DFT results

When Ba2 Ca1 O12 Pb1 Ti4 (I4/mmm) is calculated with MACE-MPA-0 (machine-learned potential) (remark: doubtful: the cell and its end members may not have kept one structure), the ΔH_mix relative to BaCaTi2O6 (P4/mmm) and BaPbTi2O6 (P4/mmm) is 0.094 meV atom⁻¹.